Computed values

Q: What does r2SCAN give for LaScCu₂O₂Te₂ in No. 99?
A: The calculated smallest direct gap is 1.150 eV.

Q: What does PBEsol give for the Mg₂LaZn₂ (100) surface in No. 139 (t_film = 8.6 Å)?
A: The surface energy is 0.98 J/m2.

Task: estimate the r2SCAN result for TiVWIr in No. 216.
Answer: mean Bader charge (Ti) 1.39 e, mean Bader charge (V) 1.07 e, mean Bader charge (W) -0.50 e and mean Bader charge (Ir) -1.96 e

Task: estimate the r²SCAN+U result for ZnMnO₂ in No. 166.
Answer: largest atomic moment 4.24 μB, magnetisation 0.00 T and lead of parallel spins over the best other order -36 meV per magnetic atom

Q: What does HSE06 give for a N interstitial in a-TaO (atomic ratio Ta:O = 28.6:71.4) (site average) (remark: this method failed its lab check; a learned potential made the glass)?
A: The transition level above valence band (+1/0) is 2.46 eV, the transition level below conduction band (+1/0) is 2.42 eV, the transition level above valence band (0/-1) is 3.09 eV, the transition level below conduction band (0/-1) is 1.79 eV, the transition level above valence band (-2/-3) is 2.43 eV and the transition level below conduction band (-2/-3) is 2.46 eV.

Task: estimate the r²SCAN+rVV10 result for PbBOF₃ in No. 14.
Answer: field gradient Vzz (Pb) -8.92 ×10²¹ V/m², field gradient's asymmetry (Pb) 0.29, field gradient Vzz (B) -0.99 ×10²¹ V/m², field gradient's asymmetry (B) 0.75, quadrupole coupling size (B) 0.976 MHz and highest NQR line (B) 0.532 MHz

Task: estimate the r²SCAN+rVV10 result for Pm-3m ThRh3(100) on P-4m2 InGaSb2(001) [zincblende (100)] (remark: this method failed a lab check: work of separation).
Answer: work of separation 3.13 J/m²

Task: estimate the r²SCAN + spin-orbit coupling result for beta-Ga₂Se₃ in No. 9.
Answer: valence spin splitting 5 meV, valence spin splitting coefficient α 0.16 eV Å, conduction spin splitting 0.00 meV and conduction spin splitting coefficient α 0.08 eV Å

Task: estimate the r2SCAN result for NiAl in No. 198.
Answer: field gradient Vzz (Ni) 0.52 ×10²¹ V/m², field gradient's asymmetry (Ni) 0.00, quadrupole coupling size (Ni) 2.05 MHz, highest NQR line (Ni) 1.02 MHz, field gradient Vzz (Al) -1.93 ×10²¹ V/m² and field gradient's asymmetry (Al) 0.00

Task: estimate the r²SCAN+rVV10 with HSE06 band edges result for P6₃mc InN(101̄0) on top of Cmc2₁ Mg₂PN₃(100).
Answer: valence offset (film less substrate) -0.196 eV and conduction offset (film less substrate) -4.66 eV

Q: What does r2SCAN give for Y₂ScAs₃ in No. 164?
A: The shear modulus is 57.7 GPa, the Young's modulus is 141 GPa, the Poisson ratio is 0.22, the density is 5.32 g/cm³, the hydrostatic bulk modulus is 84.3 GPa and the universal anisotropy index is 0.38.

Q: What does r²SCAN+rVV10 give for C11H12ClNO4S in P-1?
A: The mean electron effective mass is 7.80 m_e.

Q: What does r2SCAN give for wurtzite MgSe?
A: The mean static permittivity is 6.6, the mean polar phonon is 43 meV and the mean phonon is 24 meV.

Q: What does r²SCAN+rVV10 give for Y₂TeS₂ in No. 71?
A: The bulk over shear modulus is 2.09, the longitudinal sound speed is 4.56 km/s, the transverse sound speed is 2.46 km/s, the mean sound speed is 2.75 km/s, the Debye temperature is 264 K and the minimum lattice thermal conductivity is 0.55 W/(m K).

Task: estimate the r2SCAN result for Mg6Ge2C3 in C2/m (temperature: 300).
Answer: lattice thermal conductivity in its best direction at 300 K by the Boltzmann equation in r2SCAN 9.63 W/(m K), mean lattice thermal conductivity with one isotope of each element at 300 K by the Boltzmann equation in r2SCAN 7.16 W/(m K), share of the heat-carrying phonons' scattering that is by four-phonon collisions at 300 K by the Boltzmann equation in r2SCAN 7.5 %, free path beyond which half of the heat is carried at 300 K by the Boltzmann equation in r2SCAN 28.4 nm, lattice thermal conductivity along a at 300 K by the Boltzmann equation in r2SCAN 9.26 W/(m K) and lattice thermal conductivity along b at 300 K by the Boltzmann equation in r2SCAN 8.15 W/(m K)

Task: estimate the r²SCAN with HSE06 band edges result for interstitial O in zinc-blende GeSi in F-43m (in the growth that favours it most) (remark: further charges may be stable).
Answer: formation energy with Fermi level in mid gap 2.30 eV